Calculated properties

## MgRbSb (space group P4/nmm)
MS-B86bl results
cell volume (6 atoms): 215.7 Å³

## Sr4V2O4(Se2O5)(SeO3)4 (space group Fdd2)
LDA results
cell volume (Z = 8): 3627 Å³

## La2RbF7 (space group P-1)
PBE results
cell volume: 207.9 Å³
number of formula units Z: 1
volume per atom: 20.79 Å³

## In3Sb2As (space group P3m1)
LDA results
cell volume: 188.3 Å³
number of atoms in the cell: 6

## FeMoV6 (space group Pm-3)
PBEsol results
cell volume (8 atoms): 104.4 Å³

## Al3Au7 (space group C2/m)
PET-OMat-S (machine-learned potential) results
cell volume: 350.7 Å³
number of atoms in the cell: 20

## Zr2MgO5 (space group Cmcm)
rigid-ion Morse (force field) results
cell volume: 442.0 Å³
number of formula units Z: 4

## TlK5F6 (space group C2/m)
r2SCAN results
cell volume: 462.7 Å³
number of atoms in the cell: 24

## NaSrNbVO6 (space group P21)
r2SCAN results
cell volume: 239.0 Å³
number of atoms in the cell: 20

## In8N3As4Bi (space group P3m1)
PET-OMAD-S (machine-learned potential) results
cell volume (16 atoms): 382.7 Å³

## GaBaCsCl6 (space group P312)
r²SCAN+SOC results
cell volume: 333.9 Å³
number of atoms in the cell: 9
volume per atom: 37.10 Å³

## Zr6NiTe2 (space group P-62m)
r2SCAN results
cell volume: 191.3 Å³
number of atoms in the cell: 9

## In2Pt (space group I4/mcm)
PBE results
cell volume (Z = 4): 253.3 Å³

## MgSb2Te4 (space group P-3m1)
r²SCAN+rVV10 results
cell volume (Z = 2): 481.6 Å³

## AuCu4Tb (space group F-43m)
r2SCAN results
cell volume (24 atoms): 352.3 Å³
volume per atom: 14.68 Å³

## TaRu7 (space group Fm-3m)
r2SCAN results
cell volume: 450.7 Å³
number of formula units Z: 4

## Zn4Ca (space group I4/mmm)
LAK results
cell volume: 194.9 Å³
number of atoms in the cell: 10

## orthorhombic CaCl2 (space group Pnnm)
PET-OMAD-S (machine-learned potential) results
cell volume (6 atoms): 166.0 Å³
volume per atom: 27.66 Å³

## BaMg4SnBi2 (space group R-3m)
PBE0 results
cell volume (hexagonal axes): 743.3 Å³
number of formula units Z: 3

## SnPt2ZnSr (space group I-4m2)
LDA results
cell volume (10 atoms): 205.8 Å³
volume per atom: 20.58 Å³

## In4PAsSb2 (space group Ama2)
PBEsol results
cell volume: 978.8 Å³
number of formula units Z: 4

## TiZrMgB6 (space group P6mm)
r2SCAN results
cell volume: 85.50 Å³
number of formula units Z: 1
volume per atom: 9.500 Å³

## ScYTi2O6 (space group P3m1)
SevenNet-l3i5 (machine-learned potential) results
cell volume (Z = 1): 112.3 Å³

## MgB2O4 (space group C2/c)
r2SCAN results
cell volume: 219.0 Å³
number of atoms in the cell: 28
volume per atom: 7.820 Å³